DFT (r2SCAN) predicts that intermetallic Ta2NbW in P4/mmm has an ε1 at 633 nm of -1.9 and an imaginary part of the dielectric function at 633 nm of 14. HSE06+BSE gives BaSiP2O8 in C2/m a binding energy of the first direct exciton of 0.796 eV and an index of refraction n at a wavelength of 589 nm accounting for electron-hole attraction of 1.717. r²SCAN+SOC predicts that holes in CaZnGe in P63/mmc (remark: The undoped crystal's own electrons and holes change the coefficient by 10 μV/K or more up to 10²⁰ per cm³ at 300 K, up to 10²⁰ at 600 K and up to 10²⁰ at 900 K, and the second set's often at heavier doping and lower temperature too. Those values, of which some even have their sign reversed, hang on the overlap, and on giving electrons and holes the same relaxation time. r2SCAN can close a real gap. HSE06 gives these bands no gap) has a Seebeck coefficient at 600 K and a carrier concentration of 1e+18 cm⁻³ of -28 uV/K, a Seebeck coefficient at 600 K and a carrier concentration of 1e+19 cm⁻³ of -26 uV/K and a Seebeck coefficient at 600 K and a carrier concentration of 1e+21 cm⁻³ of 26 uV/K. DFT (LDA) gives MoAs (molybdenum arsenide) in P-6m2 a volume of 15.5 Å3/atom.